Calculations on Sr6AgIn3 (P21/m, no. 11) with r²SCAN yield a strontium 4d density of states at the Fermi energy per eV per strontium atom of 0.36, a silver 4d density of states at the Fermi energy per eV per silver atom of 0.024, an indium 5s density of states at the Fermi energy per eV per indium atom of 0.030 and an indium 5p density of states at the Fermi energy per eV per indium atom of 0.25.

With r²SCAN, we obtain for Rb2CaCdF6 (Pmc21) a density ρ of 4.19 g/cm3, a signed distance to the hull of all other phases (positive above) of -1 meV/atom and a cohesive energy Ec of 4.21 eV per atom.

With HSE, we obtain for a substitutionally disordered alloy of InAlAs (11.1% In) (F-43m, no. 216) a calculated band gap of 2.08 eV.

Calculations on substitutional titanium on the tantalum site (site 1 of 2) in Ta2NbVO10 (Amm2, no. 38) (1-in-4 replacement) with HSE (remark: doubtful: it includes the strain energy of another functional's geometry) yield an energy of substitution of 2.41 eV.

Calculations on holes in the valence band of Bi2(SeO3)2(SeO4) (C2/c, no. 15) with HSE06 + spin-orbit coupling yield a 900 K Seebeck coefficient when doped to 1e+18 carriers per cubic centimeter of 792 μV/K, a 900 K Seebeck coefficient when doped to 1e+19 carriers per cubic centimeter of 593 μV/K, a 900 K Seebeck coefficient when doped to 1e+20 carriers per cubic centimeter of 395 μV/K and a 900 K Seebeck coefficient when doped to 1e+21 carriers per cubic centimeter of 200 μV/K.

Calculations on B1 SrO (at 4 GPa) with AM05 (remark: doubtful) yield a directionally averaged hole effective mass (harmonic mean) of 0.818 m_0.

Calculations on LaPd4Ga6 (P-6m2, no. 187) with r²SCAN yield a color coordinate L* of 83, a CIE a* of 2, a yellowness (b*) of 11 and a CIE 1976 a,b chroma of 11.

With GGA-PBEsol, we obtain for Ti12Cu3Ni (I4/mmm) (+2% uniaxial strain along [110], other dimensions held) an average DOS within approximately ±0.4 eV of the Fermi level of 1.079 states/eV per atom, a strain energy of 3.480 meV/atom and a uniaxial tensile stress (negative in compression) of 3.542 GPa.

With r²SCAN, we obtain for NbPtCu4 (F-43m, no. 216) a calculated band gap of 0.00 eV.

With r²SCAN, we obtain for a (100)-oriented Zn2MnPd2O8 surface (C2/m, no. 12) (Zn-terminated, with 4 O beneath, from the bulk band edges) a CBM depth below vacuum of 5.41 eV.

With r²SCAN+U shifted to the HSE06 gap, we obtain for YMgFe2O6 (P1, no. 1) a calculated absorption edge offset above Eg of 0.32 eV, a lowest photon energy with direct absorption coefficient α_dir ≥ 10 μm⁻¹ of 1.76 eV, a direct optical absorption coefficient α at λ = 589 nm of 25 per μm and an ideal solar cell efficiency η (thickness L = 0.5 μm, direct absorption) of 22.7 %.

With r²SCAN+rVV10, we obtain for CuCrP2S6 (P21/c, no. 14) an energy above the hull (EAH) of 0.0 meV/atom, a cohesive energy Ec of 3.85 eV per atom and a density ρ of 3.12 g/cm3.

With r²SCAN, we obtain for SrCu5In2 (Immm, no. 71) an In quadrupolar coupling constant CQ (absolute value) of 257 MHz and a highest nuclear quadrupole resonance frequency of indium of 42.8 MHz.

Calculations on Cs3Rb3ZnF8 (R-3m, no. 166) with r²SCAN yield a n(F 2p) per atom summed over filled states of 5.8 and a centroid of the occupied F 2p PDOS (E_VBM = 0) of -1.28 eV.

Calculations on CaCuMg14O16 (Pmmm, no. 47) with r²SCAN+U yield an E_f of -2.87 eV per atom.

Calculations on CrMn3As4 (P2/m) with r²SCAN yield an elastic modulus c11 of 110 GPa, an elastic modulus c12 of 32.3 GPa, an elastic modulus c13 of 30.7 GPa, an elastic modulus c22 of 124 GPa, an elastic modulus c23 of 50.2 GPa and an elastic modulus c33 of 124 GPa.